Calculated properties

[HSE] Ag2ZnGeSe4 (I-4), interstitial H: (1+/0) level relative to the valence band maximum = 1.25 eV, donor ionization energy (1+/0) = 0.01 eV
[HSE] SrBaO2 (R-3m), Fe atom occupying a Sr lattice site (Fe_Sr): (2+/1+) level relative to the valence band maximum = 0.70 eV, (2+/1+) level's depth below the conduction band minimum = 3.30 eV, (1+/0) level relative to the valence band maximum = 2.31 eV, donor ionization energy (1+/0) = 1.69 eV
[HSE] alpha-Al2O3 (R-3c), Ti atom occupying an Al lattice site complexed with an Y atom occupying an Al lattice site (Ti_Al–Y_Al): (1-/2-) level relative to the valence band maximum = 7.98 eV, (1-/2-) level's depth below the conduction band minimum = 0.12 eV
[PBE0] β-Si3N4, P atom occupying a Si lattice site complexed with a Ti atom occupying a Si lattice site (P_Si–Ti_Si) (remark: some electrons of P_Si–Ti_Si(-4) may be the host's own; P_Si–Ti_Si(-4) may not be converged; some electrons of P_Si–Ti_Si(-5) may be the host's own; P_Si–Ti_Si(-5) may not be converged): (4-/5-) level relative to the valence band maximum = 6.03 eV
[HSE] chalcopyrite AlCuS2, Gd atom occupying a Cu lattice site (Gd_Cu) (remark: 4f levels left out): (1-/2-) level relative to the valence band maximum = 3.04 eV, (1-/2-) level's depth below the conduction band minimum = 0.11 eV
[PBE0] hexagonal La2O3 (P-3m1), Hf on La's site next to N on O's site (remark: a level of Hf_La–N_O(-1) may be missing): acceptor ionization energy (0/1-) = 5.29 eV
[r2SCAN with HSE06 band edges] Mg6SnO8 (Fm-3m), Al on Sn's site (remark: further charges may be stable; The perfect crystal gains by a distortion that a defect or a carrier set off in another calculation, so it is probably unstable at 0 K, and these numbers are for the undistorted form): acceptor ionization energy (0/1-) = 1.66 eV, (0/1-) level's depth below the conduction band minimum = 3.91 eV
[HSE] ZnCd2S3 (Imm2), S-on-Zn antisite defect (S_Zn): (1-/2-) level relative to the valence band maximum = 1.94 eV, (1-/2-) level's depth below the conduction band minimum = 0.42 eV
[r²SCAN] ZrSiO4 (I41/amd), F on O's site next to N on O's site (remark: the host may rearrange around F_O–N_O(-2)): (0/2-) level relative to the valence band maximum = 5.00 eV
[r2SCAN+rVV10 with HSE06 band edges] CdMg3Te4 (P-43m), Li atom occupying a Cd lattice site (Li_Cd) (remark: further charges may be stable): acceptor ionization energy (0/1-) = 0.59 eV, (0/1-) level's depth below the conduction band minimum = 2.17 eV
[r2SCAN+rVV10 with HSE06 band edges] In2AlSb3 (I-4m2), Sb on Al's site: (2+/1+) level relative to the valence band maximum = 0.15 eV, (2+/1+) level's depth below the conduction band minimum = 0.78 eV, (1+/0) level relative to the valence band maximum = 0.55 eV, donor ionization energy (1+/0) = 0.39 eV
[DD-RSH-CAM] BaGeTeO6 (P-6c2), Ge-on-Te antisite defect (Ge_Te): (1+/1-) level relative to the valence band maximum = 2.80 eV, (1+/1-) level's depth below the conduction band minimum = 4.18 eV, (1-/2-) level relative to the valence band maximum = 4.00 eV, (1-/2-) level's depth below the conduction band minimum = 2.98 eV
[r2SCAN+rVV10 with HSE06 band edges] SI2O6 (C2/c), native O interstitial (O_i) (remark: further charges may be stable): (0/2-) level relative to the valence band maximum = 2.46 eV, (0/2-) level's depth below the conduction band minimum = 0.63 eV
[PBE0] MgO, N atom occupying an O lattice site complexed with a Sc atom occupying a Mg lattice site (N_O–Sc_Mg): (2+/1+) level relative to the valence band maximum = 0.78 eV, (1+/0) level relative to the valence band maximum = 1.90 eV
[HSE] Mg5B3O9F (Pnma), Si atom occupying a B lattice site (Si_B), 8d site (0.07, 0.58, 0.04): (1+/1-) level relative to the valence band maximum = 5.29 eV, (1+/1-) level's depth below the conduction band minimum = 1.97 eV
[PBE0] wurtzite ZnO (P63mc), S on O's site next to S on O's site: (2+/0) level relative to the valence band maximum = 0.93 eV